Crystal	Space group	Method	Result
VSb3N5	Cm, No. 8	MACE-MPA-0 (machine-learned potential)	cell volume (Z = 2) 291.3 Å³; volume per atom 16.18 Å³
Mg4Hf3ZrRh4Ga4	P-43m, No. 215	PBEsol	unit-cell volume (16 atoms) 263.9 Å³
Ba2SeS	R-3m, No. 166	PBE	unit cell volume (hexagonal axes, 12 atoms) 419.9 Å³
K2CdTe2	Ibam, No. 72	PBEsol	conventional cell volume (Z = 4) 745.7 Å³; volume per atom 37.29 Å³
Lu2B	Fm-3m	HSE03	conventional cell volume (12 atoms) 246.1 Å³
GaTi8N4	I4/m, No. 87	r²SCAN	volume of the conventional unit cell 324.7 Å³; number of atoms in the cell 26; volume per atom 12.49 Å³
CdV3O7	Pnma, No. 62	r2SCAN+U	unit cell volume (44 atoms) 562.8 Å³; volume per atom 12.79 Å³
Ni2Ti3V(PO4)6	P1, No. 1	r2SCAN+U	conventional cell volume 433.1 Å³; number of atoms in the cell 36
CaCdZn2O4	Amm2, No. 38	PBEsol	unit cell volume (16 atoms) 235.3 Å³
Hf2PtNiGe2	R3m	SCAN+rVV10	unit cell volume (hexagonal axes, 18 atoms) 311.3 Å³
Mo3Tc4RuAl2	P4/mmm	PBEsol	conventional cell volume 142.9 Å³; number of formula units Z 1; volume per atom 14.29 Å³
BaIn2Po4	I-4, No. 82	r2SCAN+rVV10	conventional cell volume (14 atoms) 569.7 Å³
Hf2SnSiO8	Immm, No. 71	r²SCAN	cell volume V (48 atoms) 532.4 Å³
NaTlRe2O8	I-4, No. 82	r²SCAN	unit cell volume (24 atoms) 391.7 Å³
AgAu2TlTiS4	P-42m, No. 111	r²SCAN	unit cell volume 227.2 Å³; number of atoms in the cell 9
Ga2AlIn2Sb5	R3m, No. 160	SCAN+rVV10	volume of the unit cell (hexagonal axes) 928.0 Å³; number of formula units Z 3
Ga7C	P63/mmc, No. 194	r²SCAN	unit cell volume 278.4 Å³; number of atoms in the cell 16
Na2YIO6	P21/c	r²SCAN	unit cell volume 251.6 Å³; number of atoms in the cell 20; volume per atom 12.58 Å³
Ga2Al2PAs3	Pmm2	PBEsol	unit-cell volume 177.2 Å³; number of formula units Z 1; volume per atom 22.15 Å³
tin tungstate	I41md, No. 109	CHGNet 0.3.0 (machine-learned potential)	cell volume (24 atoms) 302.5 Å³
Sr2Ni5Si3	P-3m1, No. 164	r2SCAN+rVV10	conventional cell volume (Z = 2) 331.6 Å³
Tl8Pb	I4/mmm	r²SCAN	volume of the conventional unit cell 544.9 Å³; number of atoms in the cell 18; volume per atom 30.27 Å³
AuRhO2	P63/mmc, No. 194	r²SCAN	volume of the unit cell 101.6 Å³; number of formula units Z 2; volume per atom 12.70 Å³
In2Al2N3As	Pm, No. 6	HSE06	volume of the unit cell 121.8 Å³; number of formula units Z 1